[hybrid DFT (HSE06)] MgAs2O6 (P63/mcm): computed band gap = 5.14 eV
[HSE06+D3] Ag2 Hg1 Pb1 Se2 Te2 (C2): computed band gap = 0.14 eV
[DFT (r2SCAN)] C5 P4 (R3c): computed band gap = 2.83 eV
[DFT (r2SCAN)] Mn1 S4 Zr2 (C2/m): computed band gap = 0.00 eV
[hybrid DFT (HSE06)] F6 Mg1 V1 (C2/m), -2% equibiaxial strain in (100): computed band gap = 2.89 eV
[r²SCAN+rVV10] Ni1 S2 Se4 Ta2 (C2/m): computed band gap = 0.00 eV
[hybrid DFT (HSE06)] Au1 Bi1 Mg2 Pd4 (R-3m): computed band gap = 0.00 eV
[HSE06+D3(BJ)] Ta2Sn2S7Se (P3m1), -0.75% uniaxial strain along [11-20]: computed band gap = 0.00 eV
[hybrid DFT (HSE06)] Ag4 Ge1 P10 (R3m): computed band gap = 0.00 eV
[hybrid DFT (HSE06)] Cd1 S1 (R3m): computed band gap = 2.14 eV; vs experiment: Cd1 S1 (wurtzite, P63mc): band gap 2.42 eV (at Γ)
[hybrid DFT (HSE06)] B6 In2 O12 Si1 (R-3): computed band gap = 4.56 eV
[AM05] Cs2 Cu2 Hf1 Te4 (C222): computed band gap = 0.86 eV